First-principles data

Within DFT-r2SCAN, barium strontium palladium arsenide (BaSrPd2As4) in Amm2 is found to have a volume of 22.9 Å^3/atom.
Within HSE06 + spin-orbit coupling, conduction electrons in magnesium cadmium telluride (MgCdTe2) in Cm is found to have a Seebeck coefficient (1e+18 cm⁻³ doping, 600 K) of -345 μV K⁻¹, a Seebeck coefficient (1e+19 cm⁻³ doping, 600 K) of -163 μV K⁻¹ and a Seebeck coefficient (1e+20 cm⁻³ doping, 600 K) of -51 μV K⁻¹.